Computed values

Ti2Cr3Mn [R-3m]
functional: r2SCAN+SOC
MAE per unit volume: -0.022 MJ/m³
magnetic anisotropy energy (MAE): -0.011 meV per magnetic atom

MnFe4Ni15 [P4/mmm]
functional: r2SCAN+SOC
MAE per unit volume: -0.019 MJ/m³
magnetic anisotropy energy (MAE): -0.0013 meV per magnetic atom
magnetic polarization J (spin only): 1.44 T

MnNi2CuN [P4/mmm]
functional: r2SCAN+SOC
MAE per unit volume: -1.24 MJ/m³
magnetic anisotropy energy (MAE): -0.41 meV per magnetic atom

Mn3GaN [Pm-3m]
functional: r2SCAN+SOC
MAE per unit volume: -0.57 MJ/m³
magnetic anisotropy energy (MAE): -0.075 meV per magnetic atom
magnetic polarization J (spin only): 0.65 T

CuMnTe2 [P-4m2]
functional: r2SCAN+SOC
MAE per unit volume: -1.17 MJ/m³
magnetic anisotropy energy (MAE): -0.80 meV per magnetic atom
magnetic polarization J (spin only): 0.43 T

Cu2MnSnSeS3 [Cm]
functional: r2SCAN+SOC
MAE per unit volume: 0.11 MJ/m³
magnetic anisotropy energy (MAE): 0.11 meV per magnetic atom

Zr4FeIr [I422]
functional: r2SCAN+SOC
MAE per unit volume: 1.69 MJ/m³
magnetic anisotropy energy (MAE): 1.3 meV per magnetic atom

Mn2Ru4GaGe [R-3m]
functional: r2SCAN+SOC
MAE per unit volume: 1.17 MJ/m³
magnetic anisotropy energy (MAE): 0.39 meV per magnetic atom